We ran r2SCAN on cubic HfCo₄Ir [No. 216] and found that its 5d orbital population per Hf atom (occupied states) is 3.3, its Hf 5d-band center vs. E_F (occupied states) is -3.09 eV, its 3d orbital population per Co atom (occupied states) is 7.7, its Co 3d-band center vs. E_F (occupied states) is -3.02 eV, its 5d orbital population per Ir atom (occupied states) is 8.0 and its Ir 5d-band center vs. E_F (occupied states) is -3.12 eV.